Simulation summary

Ba3Si4Se [Pnma] by r2SCAN -> volume of the unit cell 1017 Å³, number of atoms in the cell 32, volume per atom 31.79 Å³
Mo [Im-3m] by r2SCAN -> volume of the unit cell (2 atoms) 31.27 Å³
Y6SbS6 [R-3] by r2SCAN -> unit-cell volume (hexagonal axes, Z = 3) 943.0 Å³
Mg4SSe3 [Pm-3m] by BLYP -> unit cell volume 170.6 Å³, number of atoms in the cell 8
LiRe2Al3 [P4/mmm] by r²SCAN+rVV10 -> cell volume V 85.68 Å³, number of atoms in the cell 6
Ta3Nb3AsP5 [Cm] by PBEsol -> cell volume V 378.2 Å³, number of formula units Z 2
YPd3Se4 [Pm-3n] by r2SCAN -> unit cell volume 341.8 Å³, number of formula units Z 2
B5PBi2Sb2 [I-4m2] by PBEsol -> unit-cell volume (Z = 2) 347.4 Å³
CaMgNi10 [Pmmm] by r2SCAN -> unit-cell volume 154.9 Å³, number of atoms in the cell 12, volume per atom 12.91 Å³
BaMg2InGa [Fmm2] by MS0 -> volume of the unit cell 555.6 Å³, number of formula units Z 4
CaFeSi2O6 [C2/c] by r²SCAN+U -> cell volume (Z = 4) 452.4 Å³
GaAlS3 [C2/m] by PBEsol -> unit cell volume 382.8 Å³, number of formula units Z 4, volume per atom 19.14 Å³